Calculated properties

Crystal  Theory  Remark  Result
molybdenum diselenide (0001)/tungsten disulfide (0001) interface  r2SCAN+rVV10  -  interfacial work of separation 0.39 J/m^2; shortest interatomic distance across the interface 3.61 Å; interface dipole Δ 0.00 eV
BST50(110) [perovskite (100)]/barium oxide (100) interface  r2SCAN+rVV10  -  interfacial work of separation 2.97 J/m^2; shortest interatomic distance across the interface 1.98 Å; interface dipole Δ 3.02 eV
I41/amd Mo2N(001) on Pnma MoO3(100)  r2SCAN+rVV10  this method failed a lab check: work of separation  interfacial work of separation 1.68 J/m^2
Im-3m Nb(110) on P63/mmc MgMoN2(10-10)  r2SCAN+rVV10  this method failed a lab check: work of separation  interfacial work of separation 2.41 J/m^2
I41/a CaWO4(101) on I-42d ZnCN2(110)  r2SCAN+rVV10  -  interfacial work of separation 0.904 J/m^2; shortest interatomic distance across the interface 1.98 Å; interface dipole Δ -1.33 eV
Cu2SnTe3(010)/AlInN2(100) [wurtzite (11-20)] interface  r2SCAN+rVV10  this method failed a lab check: work of separation  interfacial work of separation 0.98 J/m^2
polar orthorhombic hafnia-type zirconia(110)–Pt3Sn(111) interface  r2SCAN+rVV10  this method failed a lab check: a work of adhesion's change between two substrates  interfacial work of separation 1.50 J/m^2; metal–substrate work of adhesion Wa (not exceeding 2σ_metal) 1.50 J/m^2; contact angle θ 96.9 °
ruthenium aluminide (110)/pentatitanium trisilicide (10-10) interface  r2SCAN+rVV10  -  interfacial work of separation 4.99 J/m^2; shortest interatomic distance across the interface 2.30 Å; work function difference (RuAl minus Ti5Si3) 0.19 eV